Simulation summary

rhombohedral Hf2V3Co (R-3m) | r²SCAN | superconducting critical temperature T_c at μ* = 0.10: 0.00 K | superconducting critical temperature T_c at μ* = 0.16: 0.00 K
tetragonal La2MgGa7 (P-4m2) | r²SCAN | superconducting critical temperature T_c at μ* = 0.10: 5.0 K | superconducting critical temperature T_c at μ* = 0.16: 2.7 K
monoclinic ordered TiGe0.25Si0.75 (P21/m) | r²SCAN | superconducting critical temperature T_c at μ* = 0.10: 0.00 K | superconducting critical temperature T_c at μ* = 0.16: 0.00 K
Hf5MnZn4 (P4/mmm) | PBEsol + spin-orbit coupling | superconducting critical temperature T_c at μ* = 0.10: 0.00 K | superconducting critical temperature T_c at μ* = 0.16: 0.00 K
hexagonal MoNiP (P-62m) | r²SCAN | superconducting critical temperature T_c at μ* = 0.10: 12 K | superconducting critical temperature T_c at μ* = 0.16: 6.8 K
YCoAl2 (Cmcm) | r²SCAN | superconducting critical temperature T_c at μ* = 0.10: 1.4 K | superconducting critical temperature T_c at μ* = 0.16: 0.28 K
Y2CuGa3 (P3m1) | r²SCAN | superconducting critical temperature T_c at μ* = 0.10: 0.00 K | superconducting critical temperature T_c at μ* = 0.16: 0.00 K
Y2Ir2Cu (Immm) | r²SCAN | superconducting critical temperature T_c at μ* = 0.10: 1.1 K | superconducting critical temperature T_c at μ* = 0.16: 0.29 K
tetragonal SrAu2Si2 (I4/mmm) | PBEsol + spin-orbit coupling | superconducting critical temperature T_c at μ* = 0.10: 0.81 K | superconducting critical temperature T_c at μ* = 0.16: 0.18 K
trigonal divanadium carbide (P-3m1) | r²SCAN | superconducting critical temperature T_c at μ* = 0.10: 0.00 K | superconducting critical temperature T_c at μ* = 0.16: 0.00 K
ScSn2 (I41/amd) | r²SCAN | superconducting critical temperature T_c at μ* = 0.10: 1.9 K | superconducting critical temperature T_c at μ* = 0.16: 0.60 K
B1 thorium monoselenide | PBEsol + spin-orbit coupling | superconducting critical temperature T_c at μ* = 0.10: 0.00 K | superconducting critical temperature T_c at μ* = 0.16: 0.00 K